Simulation summary

Task: estimate the DFT-r2SCAN result for Zr6CoCl15 (Im-3m, no. 229).
Answer: unit cell volume 1082 Å³ and number of atoms in the cell 44